DFT results

intermetallic CoPt5Ni4 in P4/mmm by PBEsol+DMFT => largest persistent d-electron local moment in the paramagnet 1.244 Bohr magnetons, largest unscreened (instantaneous) d-shell local moment 1.782 Bohr magnetons, effective mass enhancement 1.930